DFT results

According to r2SCAN+rVV10, Fm-3m PbS(100) on Fm-3m GeTe(100) has a W_sep of 0.585 J/m^2 and a minimum distance across the interface d_min of 2.71 Å.
According to DFT-r2SCAN, LaRh2P2 (space group P4/nmm) has a mean atomic volume of 17.0 Å³ per atom.
At the r2SCAN + SOC level, V4Ru3Ir (space group Pmmm) shows a magnetocrystalline anisotropy constant of 0.36 MJ/m³, a MAE of 0.061 meV per magnetic atom, a μ₀H_a of 1.9 T, a magnetic hardness parameter √(K/(μ₀M_s²)) of 1.44, a theoretical maximum energy product of 43 kJ/m³ and a magnetization due to electron spin of 0.47 T.
According to DFT-r2SCAN, Ti8AgZn3 (space group P4/mmm) has a free-carrier plasma frequency of 3.06 eV, an rms Fermi velocity ⟨v_F²⟩^(1/2) of 2.71 ×10⁵ m/s, a ρ·λ of 15.6 ×10⁻¹⁶ Ω m², a ħω_p,min of 2.41 eV, a maximum Drude plasma frequency of 3.34 eV and a figure of merit ρλ along the optimal transport axis of 13.2 ×10⁻¹⁶ Ω m².
According to r2SCAN+rVV10 with HSE06 band edges, cubic SiGe(110) deposited on rhombohedral MgTiO3(01-12) has a valence band offset ΔEv (positive if lower in MgTiO3) of 4.16 eV and a conduction band offset ΔEc (positive if lower in MgTiO3) of -0.10 eV.
At the DFT-r2SCAN level, Y2NiAu3Ga4 (space group P-4m2) shows a G of 31.2 GPa, a tensile modulus of 85.7 GPa, a Poisson's ratio ν of 0.37, a mass density of 9.81 g/cm3, a bulk modulus B of 112 GPa and a universal elastic anisotropy index of 0.33.
At the DFT-r2SCAN level, ScZr2C2 (space group Immm) shows a mean ε2 over 800–2500 nm (interband only, no Drude term) of 19.
According to r2SCAN+U, RbCoPuCl6 (space group P312) has a mean energy of the filled plutonium 5f states measured from the valence band edge of -0.56 eV, a 3p orbital population per Cl atom (occupied states) of 5.5 and a mean energy of the filled chlorine 3p states measured from the valence band edge of -2.78 eV.
According to DFT-r2SCAN, Sc3NiPd2Ga3 (space group P-62m) has a bulk modulus B of 119 GPa.
At the GFN1-xTB (tight binding) level, W3S5Se (space group P3m1) (remark: doubtful: it relaxed to a cell whose proportions differ from the given one's by over 8%; without LO-TO splitting) shows a highest phonon wavenumber at q = 0 (without LO–TO splitting) of 445 cm⁻¹.
According to r2SCAN+rVV10, BeSnSb2 (space group I-42d) has an rms vibrational amplitude of beryllium in the c direction at 298 K of 0.107 Å, an rms displacement of Be perpendicular to c at 298 K of 0.110 Å, an rms vibrational amplitude of tin in the c direction at 298 K of 0.103 Å, an rms displacement of Sn perpendicular to c at 298 K of 0.100 Å, an rms vibrational amplitude of antimony in the c direction at 298 K of 0.097 Å and an rms displacement of Sb perpendicular to c at 298 K of 0.098 Å.
According to r2SCAN+U, Mg2CrSbO6 (space group P21/m) has a magnetization M of 0.30 μB/atom.
At the r2SCAN+rVV10 level, Fm-3m Ar(111) on P-3m1 SrMg2Sb2(0001) shows a W_sep of 0.15 J/m^2, a minimum distance across the interface d_min of 3.29 Å and an interface dipole (ID) of -0.35 eV.
According to r2SCAN+rVV10, orthorhombic ScAlN2(010) [wurtzite (10-10)] on a cubic Ge(111) substrate, coincidence cell 3 has a W_sep of 1.65 J/m^2, a minimum distance across the interface d_min of 1.98 Å and an interface dipole (ID) of -2.65 eV.
According to HSE06+BSE, PCl3 (space group P63) has an exciton binding energy (lowest direct state) of 2.302 eV, an excitation energy of the lowest-lying bright excitonic state of 3.177 eV and a n(589 nm) with excitonic effects of 1.825.
At the DFT-r2SCAN level, Sc2Mg3Zr (space group P4/mmm) shows a ⟨V_Bader⟩(Sc) of 17.8 Å3, a ⟨V_Bader⟩(Mg) of 18.4 Å3 and a ⟨V_Bader⟩(Zr) of 45.8 Å3.
According to DFT-r2SCAN, SrAg2Sn2 (space group P4/nmm) (remark: doubtful) has a near-Fermi-level density of states (DOS, window half-width ≈ 0.2 eV) of 0.475 states/eV per atom.
According to r2SCAN with HSE06 band edges, a Ni dopant on a Mg site in Bi2MgO4 (space group C2/m) has a ZPL (e⁻ capture at q = +1) of 2.01 eV, a relaxation energy for electron capture in charge state +1 of 1.07 eV, a mean phonon energy Eph for capture of an electron by the +1 charge state of 55 meV, a HR factor S, lower limit (e⁻ capture, charge state +1) of 19.5 and a peak emission energy Eem for electron capture at charge +1 (if radiative) of 0.94 eV.
At the r2SCAN shifted to the HSE06 gap level, Ca2ZnRhO6 (space group C2/m) shows an index of refraction at 589 nm along a principal axis tilted 24° from b of 2.17, a refractive index at 589 nm for light polarized at 45° to a of 2.56 and an index of refraction at 589 nm for light polarized 14° from the c-axis of 2.76.
According to DFT-PBEsol, Sn2PbSi (space group P-6m2) has a lowest zone-centre optic mode frequency (negative when imaginary) of 18.04 cm⁻¹.
At the r2SCAN+rVV10 level, Ru(0001) on BaO-ended BaSnO3(001) (cubic perovskite structure) (remark: this method failed a lab check: a work of adhesion's change between two substrates) shows a W_sep of 0.820 J/m^2, an adhesion work (no more than twice the surface energy of the metal) of 0.820 J/m^2 and a contact angle of 138 degrees.
At the DFT-r2SCAN level, CrFeSb4 (space group P2/m) shows a density of states at the Fermi level with spin-orbit coupling of 0.53 per eV per atom.
At the DFT-r2SCAN level, La3Au3Si2 (space group Cmcm) shows a 3p orbital population per Si atom (occupied states) of 3.1 and a mean energy of the filled silicon 3p states measured from the Fermi level of -2.42 eV.
According to DFT-r2SCAN, ZrFe4Zn (space group F-43m) has a mean atomic volume of 13.8 Å³ per atom.
According to DFT-r2SCAN, C on O's site next to La on Zr's site in HfZrO4 (space group Pc) (an ordered alloy) has a pairing energy for C(O)^{2+} + La(Zr)^{-} -> (C(O)-La(Zr))^{+} (isolated defects minus complex) of 0.97 eV, a pairing energy for C(O)^{+} + La(Zr)^{-} -> (C(O)-La(Zr))^{0} (isolated defects minus complex) of 0.86 eV, a pairing energy for C(O)^{0} + La(Zr)^{-} -> (C(O)-La(Zr))^{-} (isolated defects minus complex) of 0.64 eV and a pairing energy for C(O)^{2-} + La(Zr)^{-} -> (C(O)-La(Zr))^{3-} (isolated defects minus complex) of -0.86 eV.
At the DFT-r2SCAN level, Cr3C2 (space group Pnma) shows an ε2^inter(0.5 eV) of 43, an ε2^inter(0.75 eV) of 43, an ε2^inter(1 eV) of 38, an ε2^inter(1.25 eV) of 39, an ε2^inter(1.5 eV) of 34 and an ε2^inter(2 eV) of 30.
At the DFT-r2SCAN level, Sr18NiTi6Si2O36 (space group Fmmm) shows an optical dielectric constant of 4.70, a lowest optical phonon frequency at Γ of -210 cm⁻¹ and a top of the phonon spectrum at Γ with the LO–TO correction applied of 846 cm⁻¹.
At the r2SCAN+rVV10 shifted to the HSE06 gap level, Rb2PmSmTe4 (space group P2/m) shows a refractive index n for 589 nm light polarised normal to (001) of 2.61, a refractive index n along [010] at λ = 589 nm of 2.94 and a refractive index at 589 nm for light polarized along a of 2.94.
According to HSE06 + SOC, CB electrons in hexagonal Rb3Bi has a S (600 K, doping 1e+18 cm⁻³) of -66 μV/K and a S (600 K, doping 1e+19 cm⁻³) of -68 μV/K.
At the r2SCAN+U level, Sr2TaMoO6 (space group I4/m) shows a calculated E_gap of 2.22 eV.
At the DFT-r2SCAN level, a neutral missing C atom in TiCr2AlC2 (space group P63/mmc) (in the carbon-rich limit) shows a formation energy before relaxation of 1.63 eV and a change in total magnetic moment of 0.9 μB.
At the PET-OMat-S+D3(BJ) (machine-learned potential) level, CdSiS3 (space group R-3) shows a lowest zone-centre optic mode frequency (negative when imaginary) of 46.40 cm⁻¹.